Simulation summary

Within HSE06+D3, wurtzite ZnS (space group P6₃mc, no. 186) is found to have a calculated least direct gap of 3.53 eV, a density of 4.20 g/cm³ and an energy above competing phases of 5 meV/atom. Measurements on it find a band gap of 3.91 eV (2H, 2 K, gap at Gamma) and a density of 4.09 g/cm³ (wurtzite 2H, X-ray density).

Within hybrid DFT (HSE06), Cs₈PdI₆ (space group P4/mmm, no. 123) is found to have a calculated least direct gap of 1.39 eV and a calculated band gap with spin-orbit coupling of 1.17 eV.